Calculated properties

| formula | space group | method | main EELS peak energy (TDDFT) [eV] |
|---|---|---|---|
| EuGdAlO4 | I4mm, tetragonal | time-dependent LDA | 33.4 |
| NbWCN | Pmm2, orthorhombic | time-dependent LDA | 26.8 |
| NbAl3B8 | P6/mmm | time-dependent r2SCAN | 23.2 |
| MoB | Pnma, orthorhombic | time-dependent r2SCAN | 25.9 |
| Li2MgSiS4 | Pna21, orthorhombic | time-dependent r2SCAN | 18.0 |
| CeCr2B6 | Immm | time-dependent r2SCAN | 27.1 |